Simulation summary

Ca6RhPd [C2/m] / r²SCAN+rVV10 / layer exfoliation energy 53.4 meV/Å² / layer exfoliation energy (ΔE_exf) 307 meV per atom / single-layer electronic density of states at the Fermi energy 0.61 per eV per atom / single-layer work function Φ 2.59 eV / single-layer thickness (outermost atoms, center to center) 3.66 Å
epsilon-InSe / r²SCAN+rVV10 / layer exfoliation energy 15.4 meV/Å² / ionisation energy of a free-standing layer 6.266 eV / areal magnetization of an isolated monolayer 0 μB per nm² / calculated monolayer Eg,dir − Eg 0.07 eV / calculated bandgap difference ΔEg (isolated layer minus bulk crystal) 1.26 eV